Y2TeI2 in No. 166; G₀W₀@r2SCAN; lifetime of electrons at 2 eV by G0W0 3.1 fs; inelastic mean free path of electrons at 2 eV by G0W0 1.0 nm; inelastic mean free path of electrons at 5 eV by G0W0 0.5 nm
CaCu2Sn2 in C2/m; G₀W₀@r2SCAN; lifetime of electrons at 2 eV by G0W0 14.7 fs; inelastic mean free path of electrons at 2 eV by G0W0 8.0 nm; inelastic mean free path of electrons at 5 eV by G0W0 1.2 nm; lifetime of holes at 2 eV by G0W0 8.3 fs; inelastic mean free path of holes at 2 eV by G0W0 3.6 nm
Pd3Bi2Te2 in C2/m; G₀W₀@r2SCAN; lifetime of electrons at 2 eV by G0W0 7.2 fs; inelastic mean free path of electrons at 2 eV by G0W0 2.9 nm; inelastic mean free path of electrons at 5 eV by G0W0 1.89 nm; lifetime of holes at 2 eV by G0W0 9.7 fs; inelastic mean free path of holes at 2 eV by G0W0 2.0 nm
LaHf3N4 in No. 194; G₀W₀@r2SCAN; lifetime of electrons at 2 eV by G0W0 7.0 fs; inelastic mean free path of electrons at 2 eV by G0W0 3.4 nm; inelastic mean free path of electrons at 5 eV by G0W0 0.6 nm; lifetime of holes at 2 eV by G0W0 3.7 fs; inelastic mean free path of holes at 2 eV by G0W0 2.45 nm
rock salt GaTe in No. 225; G₀W₀@r2SCAN; lifetime of electrons at 2 eV by G0W0 12.3 fs; inelastic mean free path of electrons at 2 eV by G0W0 8.6 nm; inelastic mean free path of electrons at 5 eV by G0W0 3.3 nm; lifetime of holes at 2 eV by G0W0 9.9 fs; inelastic mean free path of holes at 2 eV by G0W0 9.0 nm
NbAu in No. 129, start: r²SCAN; G₀W₀@r2SCAN; lifetime of electrons at 2 eV by G0W0 5.4 fs; inelastic mean free path of electrons at 2 eV by G0W0 1.5 nm; lifetime of holes at 2 eV by G0W0 3.8 fs; inelastic mean free path of holes at 2 eV by G0W0 1.0 nm; inelastic mean free path of electrons at 5 eV by G0W0 0.9 nm
BiTaSe2 in No. 187; G₀W₀@r2SCAN; lifetime of electrons at 2 eV by G0W0 8.5 fs; inelastic mean free path of electrons at 2 eV by G0W0 4.0 nm; inelastic mean free path of electrons at 5 eV by G0W0 1.3 nm; lifetime of holes at 2 eV by G0W0 15.4 fs; inelastic mean free path of holes at 2 eV by G0W0 9.1 nm
Sn2SbAs2 in R-3m; G₀W₀@r2SCAN; lifetime of electrons at 2 eV by G0W0 7.8 fs; inelastic mean free path of electrons at 2 eV by G0W0 10.4 nm; inelastic mean free path of electrons at 5 eV by G0W0 2.1 nm; lifetime of holes at 2 eV by G0W0 11.2 fs; inelastic mean free path of holes at 2 eV by G0W0 10.1 nm